DFT results

Within r2SCAN meta-GGA, tetragonal tantalum phosphide (Ta3P) (space group P42/n) (remark: metallic, and in good metals electrons carry most of the heat) is found to have a ratio of bulk modulus to shear modulus of 2.39, a longitudinal elastic wave velocity (v_l) of 4.95 km/s, a v_t of 2.57 km/s, a Debye velocity of 2.87 km/s, a Debye temperature (Θ_D) of 338 K and a κ_min of 0.88 W/m-K.
LiLu2IrO6 (space group P21/c) was studied in r2SCAN meta-GGA, where its average Bader volume per Li atom equals 2.8 Å3, its average Bader volume per Lu atom equals 11.5 Å3, its average Bader volume per Ir atom equals 10.9 Å3 and its average Bader volume per O atom equals 12.1 Å3.
orthorhombic magnesium chromium vanadium oxide (MgCrVO4) (space group Imma) was studied in r²SCAN+U, where its electron density-of-states effective mass equals 3.1 m_e, its effective density of states in the conduction band at 300 K equals 1.4e+20 cm^-3, its CB1–CB2 separation within the CBM spin channel equals 0.22 eV, its energy separation to the opposite-spin conduction band minimum equals 0.97 eV, its m_h* equals 3.8 m_e and its hole density-of-states effective mass equals 2.9 m_e.
Within r2SCAN meta-GGA, hexagonal calcium palladium indium silicide (Ca3PdIn3Si2) (space group P-62m) is found to have a palladium 4d occupation number per atom of 9.4, an E_F-referenced center of mass of the occupied Pd 4d partial DOS of -3.03 eV, an indium 5s occupation number per atom of 1.2, an E_F-referenced center of mass of the occupied In 5s partial DOS of -5.80 eV, an indium 5p occupation number per atom of 2.4 and an E_F-referenced center of mass of the occupied In 5p partial DOS of -2.85 eV.
orthorhombic distrontium cerium oxide (Sr2CeO4) (space group Pbam) (temperature: 600 K) was studied in r2SCAN meta-GGA, where its κ_ph equals 3.1 W/m-K, its lattice thermal conductivity without isotope scattering equals 3.1 W/m-K, its phonon thermal conductivity κ_ph in grains of size 100 nm equals 2.5 W/m-K, its phonon thermal diffusivity equals 1.3 mm²/s, its volumetric heat capacity at constant volume equals 2.44 MJ/(m³ K) and its anharmonic phonon line width in % of frequency (heat-capacity-weighted average) equals 5.3.
Within r2SCAN meta-GGA, Sr2Ag (space group C2/m) is found to have a shear modulus μ of 9.8 GPa, an E-modulus of 25.0 GPa, a Poisson's ratio σ of 0.28, a ρ_calc of 3.93 g/cm^3, a bulk modulus of 18.5 GPa and a universal anisotropy index (5G_V/G_R + K_V/K_R − 6) of 0.55.
trigonal tricalcium dibismuthide (Ca3Bi2) (space group P-3m1) was studied in r²SCAN and r²SCAN+rVV10, where its static k value equals 15.6.
Within r2SCAN meta-GGA, Sc4Ge2N (space group I4/mmm) is found to have a plasma frequency ω_p of 2.30 eV, a Fermi velocity v_F (rms) of 2.27 ×10⁵ m/s, a ρ_0λ product of 23.4 ×10⁻¹⁶ Ω m², a min. plasma freq. of 2.23 eV, a maximum plasma frequency of 2.34 eV and a resistivity–mean free path product along the best axis of 23.0 ×10⁻¹⁶ Ω m².